Computed values

- NaYPd6B (F-43m): DFT (r2SCAN) unit-cell volume 558.4 Å³, number of formula units Z 4